DFT results

SnAg3 in Imm2, no. 44 / DFT (r2SCAN) / electron–phonon coupling constant λ 0.40 / proportion of the total e-ph coupling strength λ carried by the three lowest-lying branches 42 % / T_c 0.15 K / superconducting Tc from anisotropic theory 0.16 K / T_c^McMillan 0.17 K / superconducting transition temperature from the Allen–Dynes formula 0.18 K; vs experiment: SnAg3 (Pmmn): superconducting temperature 1.36 K
BaAu2 in P6/mmm / PBEsol + spin-orbit coupling / electron–phonon coupling constant λ 0.30 / proportion of the total e-ph coupling strength λ carried by the three lowest-lying branches 60 % / T_c 0.00 K / superconducting Tc from anisotropic theory 0.00 K / phonon-enhanced Sommerfeld coefficient 3.1 mJ/(K² mol of formula units) / density of states at the Fermi level for both spins 0.34 per eV per atom
Zr5Sb3As in P63/mcm, no. 193 / PBEsol + spin-orbit coupling / electron–phonon coupling constant λ 0.56 / proportion of the total e-ph coupling strength λ carried by the three lowest-lying branches 10 % / T_c 2.0 K / superconducting Tc from anisotropic theory 2.2 K / T_c^McMillan 2.3 K / superconducting transition temperature from the Allen–Dynes formula 2.3 K
ZnNi4Zr in F-43m, no. 216 / DFT (r2SCAN) / electron–phonon coupling constant λ 0.24 / proportion of the total e-ph coupling strength λ carried by the three lowest-lying branches 33 % / T_c 0.00 K / superconducting Tc from anisotropic theory 0.00 K / phonon-enhanced Sommerfeld coefficient 9.8 mJ/(K² mol of formula units) / density of states at the Fermi level for both spins 0.55 per eV per atom
Al2CoY in Cmcm, no. 63 / DFT (r2SCAN) / electron–phonon coupling constant λ 0.44 / proportion of the total e-ph coupling strength λ carried by the three lowest-lying branches 24 % / T_c 0.69 K / superconducting Tc from anisotropic theory 0.88 K / T_c^McMillan 0.81 K / superconducting transition temperature from the Allen–Dynes formula 0.82 K
Sn3Ge in P-4m2, no. 115 / PBEsol + spin-orbit coupling / electron–phonon coupling constant λ 0.05 / proportion of the total e-ph coupling strength λ carried by the three lowest-lying branches 33 % / T_c 0.00 K / superconducting Tc from anisotropic theory 0.00 K / phonon-enhanced Sommerfeld coefficient 0.72 mJ/(K² mol of formula units) / density of states at the Fermi level for both spins 0.07 per eV per atom
Pd2SrSi2 in I4/mmm, no. 139 / DFT (r2SCAN) / electron–phonon coupling constant λ 0.57 / proportion of the total e-ph coupling strength λ carried by the three lowest-lying branches 41 % / T_c 2.0 K / superconducting Tc from anisotropic theory 2.1 K / T_c^McMillan 2.4 K / superconducting transition temperature from the Allen–Dynes formula 2.4 K
fluorite-type CoSi2 in Fm-3m, no. 225 / DFT (r2SCAN) / electron–phonon coupling constant λ 0.39 / proportion of the total e-ph coupling strength λ carried by the three lowest-lying branches 52 % / T_c 0.40 K / superconducting Tc from anisotropic theory 0.48 K / T_c^McMillan 0.48 K / superconducting transition temperature from the Allen–Dynes formula 0.49 K; vs experiment: superconducting temperature 1.45 K
ScRuRhIn in Pmmm / DFT (r2SCAN) / electron–phonon coupling constant λ 0.16 / proportion of the total e-ph coupling strength λ carried by the three lowest-lying branches 46 % / T_c 0.00 K / superconducting Tc from anisotropic theory 0.00 K / phonon-enhanced Sommerfeld coefficient 4.9 mJ/(K² mol of formula units) / density of states at the Fermi level for both spins 0.44 per eV per atom
ZnIrNiTi in I-4m2, no. 119 / DFT (r2SCAN) / electron–phonon coupling constant λ 0.22 / proportion of the total e-ph coupling strength λ carried by the three lowest-lying branches 43 % / T_c 0.00 K / superconducting Tc from anisotropic theory 0.00 K / phonon-enhanced Sommerfeld coefficient 3.8 mJ/(K² mol of formula units) / density of states at the Fermi level for both spins 0.33 per eV per atom
YAg in Pm-3m / DFT (r2SCAN) / electron–phonon coupling constant λ 0.35 / proportion of the total e-ph coupling strength λ carried by the three lowest-lying branches 61 % / T_c 0.00 K / superconducting Tc from anisotropic theory 0.00 K / phonon-enhanced Sommerfeld coefficient 3.5 mJ/(K² mol of formula units) / density of states at the Fermi level for both spins 0.56 per eV per atom; vs experiment: superconducting temperature 0.33 K (B2 (CsCl type))
ScTe2 in Immm / PBEsol + spin-orbit coupling / electron–phonon coupling constant λ 0.41 / proportion of the total e-ph coupling strength λ carried by the three lowest-lying branches 24 % / T_c 0.26 K / superconducting Tc from anisotropic theory 0.29 K / T_c^McMillan 0.31 K / superconducting transition temperature from the Allen–Dynes formula 0.32 K
Ga5Mg2 in I4/mmm, no. 139 / DFT (r2SCAN) / electron–phonon coupling constant λ 0.38 / proportion of the total e-ph coupling strength λ carried by the three lowest-lying branches 20 % / T_c 0.14 K / superconducting Tc from anisotropic theory 0.16 K / T_c^McMillan 0.17 K / superconducting transition temperature from the Allen–Dynes formula 0.17 K
LuNiGe2 in Cmcm / DFT (r2SCAN) / electron–phonon coupling constant λ 0.51 / proportion of the total e-ph coupling strength λ carried by the three lowest-lying branches 27 % / T_c 0.89 K / superconducting Tc from anisotropic theory 1.1 K / T_c^McMillan 1.0 K / superconducting transition temperature from the Allen–Dynes formula 1.1 K
Cu7Si in Fm-3m, no. 225 / DFT (r2SCAN) / electron–phonon coupling constant λ 0.20 / proportion of the total e-ph coupling strength λ carried by the three lowest-lying branches 19 % / T_c 0.00 K / superconducting Tc from anisotropic theory 0.00 K / phonon-enhanced Sommerfeld coefficient 4.9 mJ/(K² mol of formula units) / density of states at the Fermi level for both spins 0.21 per eV per atom
BaAuZn2Ge in I4mm / DFT (r2SCAN) / electron–phonon coupling constant λ 0.47 / proportion of the total e-ph coupling strength λ carried by the three lowest-lying branches 48 % / T_c 0.48 K / superconducting Tc from anisotropic theory 0.51 K / T_c^McMillan 0.56 K / superconducting transition temperature from the Allen–Dynes formula 0.57 K
Ti2GeSi3 in Pmmn, no. 59 / DFT (r2SCAN) / electron–phonon coupling constant λ 0.17 / proportion of the total e-ph coupling strength λ carried by the three lowest-lying branches 11 % / T_c 0.00 K / superconducting Tc from anisotropic theory 0.00 K / phonon-enhanced Sommerfeld coefficient 3.7 mJ/(K² mol of formula units) / density of states at the Fermi level for both spins 0.22 per eV per atom
Ti2GeSi in Amm2, no. 38 / DFT (r2SCAN) / electron–phonon coupling constant λ 0.15 / proportion of the total e-ph coupling strength λ carried by the three lowest-lying branches 32 % / T_c 0.00 K / superconducting Tc from anisotropic theory 0.00 K / phonon-enhanced Sommerfeld coefficient 3.1 mJ/(K² mol of formula units) / density of states at the Fermi level for both spins 0.28 per eV per atom
Sn2ZnLu in P4/nmm, no. 129 / PBEsol + spin-orbit coupling / electron–phonon coupling constant λ 0.57 / proportion of the total e-ph coupling strength λ carried by the three lowest-lying branches 39 % / T_c 1.0 K / superconducting Tc from anisotropic theory 1.1 K / T_c^McMillan 1.2 K / superconducting transition temperature from the Allen–Dynes formula 1.2 K
rock-salt ZrN in Fm-3m / DFT (r2SCAN) / electron–phonon coupling constant λ 0.84 / proportion of the total e-ph coupling strength λ carried by the three lowest-lying branches 68 % / T_c 14 K / superconducting Tc from anisotropic theory 14 K / T_c^McMillan 15 K / superconducting transition temperature from the Allen–Dynes formula 15 K; vs experiment: electron–phonon coupling constant 0.67, superconducting temperature 9.8 K (B1 (NaCl), maximum reported, may be off-stoichiometric)
SnAuNb2 in I4/mmm, no. 139 / PBEsol + spin-orbit coupling / electron–phonon coupling constant λ 0.25 / proportion of the total e-ph coupling strength λ carried by the three lowest-lying branches 31 % / T_c 0.00 K / superconducting Tc from anisotropic theory 0.00 K / phonon-enhanced Sommerfeld coefficient 4.2 mJ/(K² mol of formula units) / density of states at the Fermi level for both spins 0.36 per eV per atom
B2 CuSc / DFT (r2SCAN) / electron–phonon coupling constant λ 0.49 / proportion of the total e-ph coupling strength λ carried by the three lowest-lying branches 71 % / T_c 0.67 K / superconducting Tc from anisotropic theory 0.72 K / T_c^McMillan 0.81 K / superconducting transition temperature from the Allen–Dynes formula 0.83 K; vs experiment: superconducting temperature 0.47 K (CsCl type)